Simulation summary

At the r2SCAN+rVV10 level, Ca2IrSiCl (R3m) shows a conventional cell volume (hexagonal axes, 15 atoms) of 339.6 Å³.